First-principles data

We ran r2SCAN+rVV10 on BaSrAu2Sb2 (#164) and found that its formation energy relative to the convex hull is 0.0 meV atom⁻¹, its cohesive energy Ec is 3.93 eV per atom, its total density of states (TDOS) at EF is 0.03 per eV per atom, its unrenormalized Sommerfeld coefficient γ0 is 0.42 mJ/(mol K²), its density ρ is 8.21 g/cc and its DFT+SOC formation energy is -1.036 eV per atom.

We ran r2SCAN+U+rVV10 on Mn3IBr7 (#8) and found that its formation energy relative to the convex hull is 130 meV atom⁻¹, its total density of states (TDOS) at EF is 0.53 per eV per atom, its unrenormalized Sommerfeld coefficient γ0 is 13.6 mJ/(mol K²), its density ρ is 4.52 g/cc and its DFT+SOC formation energy is -0.911 eV per atom.

We ran PBEsol+DMFT on NbCoNiAl (#216) and found that its electronic heat capacity coefficient is 18.740 mJ/(mol K²).

We ran r2SCAN+rVV10 on La5Se5S2 (#12) and found that its formation energy relative to the convex hull is 29 meV atom⁻¹, its cohesive energy Ec is 5.77 eV per atom, its total density of states (TDOS) at EF is 0.16 per eV per atom, its unrenormalized Sommerfeld coefficient γ0 is 4.6 mJ/(mol K²) and its density ρ is 5.52 g/cc.

When Pd6AuIn2 (#12) is calculated with r²SCAN, the formation energy relative to the convex hull is 50 meV atom⁻¹, the cohesive energy Ec is 4.05 eV per atom, the total density of states (TDOS) at EF is 0.39 per eV per atom, the unrenormalized Sommerfeld coefficient γ0 is 8.37 mJ/(mol K²), the density ρ is 12.09 g/cc and the DFT+SOC formation energy is -0.407 eV per atom.

We ran r²SCAN on SrZn11Ga (#12) and found that its formation energy relative to the convex hull is 93 meV atom⁻¹, its cohesive energy Ec is 1.73 eV per atom, its total density of states (TDOS) at EF is 0.20 per eV per atom, its unrenormalized Sommerfeld coefficient γ0 is 6.2 mJ/(mol K²) and its density ρ is 6.99 g/cc.

When Mg3ZnO4 (P4/mmm) is calculated with r²SCAN, the mean atomic volume Vat (T = 300 K) is 9.56 Å³ per atom, the ρ(300 K) is 4.39 g/cc, the B_static is 173 GPa, the bulk modulus of elasticity at 0 K is 167 GPa, the bulk modulus of elasticity at 300 K is 164 GPa and the constant-pressure heat capacity at 300 K is 156.8 J/(mol K).

When Ca2YIn2 (Pnma) is calculated with r²SCAN, the formation energy relative to the convex hull is 42 meV atom⁻¹, the cohesive energy Ec is 3.12 eV per atom, the total density of states (TDOS) at EF is 0.55 per eV per atom, the unrenormalized Sommerfeld coefficient γ0 is 6.50 mJ/(mol K²) and the density ρ is 4.55 g/cc.